First-principles data

We ran PET-OMat-S (machine-learned potential) on Ta<sub>5</sub>WMo<sub>6</sub> (Immm) and found that its volume of the unit cell is 400.5 Å³ and its number of formula units Z is 2.
We ran DFT-LDA on CuHfTiBi<sub>3</sub> (Pmm2) and found that its conventional cell volume is 129.4 Å³ and its number of atoms in the cell is 6.
When UAs<sub>2</sub>O<sub>6</sub> (C2/m) is calculated with rVV10, the cell volume (18 atoms) is 255.5 Å³.
When AlIn<sub>3</sub>Sb<sub>3</sub>As (R3m) is calculated with MACE-MPA-0 (machine-learned potential), the unit cell volume (hexagonal axes) is 786.2 Å³ and the number of formula units Z is 3.